r2SCAN+rVV10, harmonic gives rhombohedral Sn3Te4 (tin telluride) (R-3m) a ratio of the lowest phonon gap's upper edge to its lower (1 if there is no gap) by r2SCAN of 1.06, a zero-point energy by r2SCAN of 16.8 meV per atom and a vibrational entropy at 298 K by r2SCAN of 336.0 J/(mol K). r2SCAN, harmonic gives AuCu3-type ScIn3 (Pm-3m) a ratio of the lowest phonon gap's upper edge to its lower (1 if there is no gap) by r2SCAN of 1, a zero-point energy by r2SCAN of 20.9 meV per atom and a vibrational entropy at 298 K by r2SCAN of 170.0 J/(mol K). r2SCAN+rVV10, harmonic predicts that rhombohedral intermetallic YCo (R-3m) has a ratio of the lowest phonon gap's upper edge to its lower (1 if there is no gap) by r2SCAN of 1, a zero-point energy by r2SCAN of 28.9 meV per atom and a vibrational entropy at 298 K by r2SCAN of 71.4 J/(mol K). r2SCAN+rVV10, harmonic gives trigonal AgInS2 (silver indium sulfide) (P3m1) (element: Ag) a ratio of the lowest phonon gap's upper edge to its lower (1 if there is no gap) by r2SCAN of 1.12, a zero-point energy by r2SCAN of 30.4 meV per atom, a vibrational entropy at 298 K by r2SCAN of 152.8 J/(mol K), a mean frequency of Ag's vibrations by r2SCAN of 65 cm⁻¹, a mean force constant of Ag by r2SCAN of 45 N/m and a root-mean-square displacement of Ag along one axis at 0 K by r2SCAN of 0.06 Å. r2SCAN, harmonic predicts that orthorhombic PbBaSi2O6 (Cmcm) has a ratio of the lowest phonon gap's upper edge to its lower (1 if there is no gap) by r2SCAN of 1.06, a zero-point energy by r2SCAN of 77.7 meV per atom and a vibrational entropy at 298 K by r2SCAN of 222 J/(mol K). r2SCAN, harmonic predicts that BaPdGe2 (Cmcm) has a ratio of the lowest phonon gap's upper edge to its lower (1 if there is no gap) by r2SCAN of 1, a zero-point energy by r2SCAN of 21.3 meV per atom and a vibrational entropy at 298 K by r2SCAN of 168.8 J/(mol K). r2SCAN+rVV10, harmonic predicts that tetragonal ScAsTe (P4/nmm) has a ratio of the lowest phonon gap's upper edge to its lower (1 if there is no gap) by r2SCAN of 1.14, a zero-point energy by r2SCAN of 27.1 meV per atom and a vibrational entropy at 298 K by r2SCAN of 108.0 J/(mol K). r2SCAN+rVV10, harmonic gives orthorhombic intermetallic Ba2PdZn (Amm2) a ratio of the lowest phonon gap's upper edge to its lower (1 if there is no gap) by r2SCAN of 1.17, a zero-point energy by r2SCAN of 14.8 meV per atom and a vibrational entropy at 298 K by r2SCAN of 206.0 J/(mol K). r2SCAN, harmonic gives γ-CuTi-type AgTi a ratio of the lowest phonon gap's upper edge to its lower (1 if there is no gap) by r2SCAN of 1, a zero-point energy by r2SCAN of 30.9 meV per atom and a vibrational entropy at 298 K by r2SCAN of 68.0 J/(mol K). When Li2O (Fm-3m) is measured, the standard entropy is 37.57 J/(mol K) (298 K). r2SCAN, harmonic gives hexagonal Li2O (lithium oxide) (P-62m) a ratio of the lowest phonon gap's upper edge to its lower (1 if there is no gap) by r2SCAN of 1, a zero-point energy by r2SCAN of 76.8 meV per atom and a vibrational entropy at 298 K by r2SCAN of 42.9 J/(mol K). As measured, Ga2O3 (C2/m) has a standard entropy of 85 J/(mol K) (β, monoclinic). r2SCAN, harmonic gives monoclinic Ga2O3 a ratio of the lowest phonon gap's upper edge to its lower (1 if there is no gap) by r2SCAN of 1, a zero-point energy by r2SCAN of 73.2 meV per atom and a vibrational entropy at 298 K by r2SCAN of 85.0 J/(mol K). r2SCAN, harmonic gives trigonal Sc3SeS2 (P-3m1) a ratio of the lowest phonon gap's upper edge to its lower (1 if there is no gap) by r2SCAN of 1.32, a zero-point energy by r2SCAN of 37.2 meV per atom and a vibrational entropy at 298 K by r2SCAN of 178.2 J/(mol K).